We ran r²SCAN on La2MgNi3Sb4 [P-4m2] and found that its absorption of a small sphere in water (400 to 700 nm) is 15 μm²/μm³ and its absorption of a small sphere in water (700 to 1350 nm) is 5.8 μm²/μm³. When intermetallic Sm4Pd10In21 [C2/m, monoclinic] is calculated with r²SCAN, the absorption of a small sphere in water (400 to 700 nm) is 15 μm²/μm³ and the absorption of a small sphere in water (700 to 1350 nm) is 4.6 μm²/μm³. We ran r²SCAN on intermetallic CaNiIn5 [P4/mmm, tetragonal] and found that its absorption of a small sphere in water (400 to 700 nm) is 12 μm²/μm³ and its absorption of a small sphere in water (700 to 1350 nm) is 3.4 μm²/μm³. When Sc6GeS5 [C2/m, monoclinic] is calculated with r²SCAN, the absorption of a small sphere in water (400 to 700 nm) is 21 μm²/μm³ and the absorption of a small sphere in water (700 to 1350 nm) is 22 μm²/μm³.